Computed values

According to r²SCAN with the coupling to phonons, CoNi4Si8Zn2 (space group C2/m) (spin-orbit: if heavy) has a Sommerfeld coefficient γ (r2SCAN, SOC-corrected where applicable) of 14.46 mJ/(mol K²).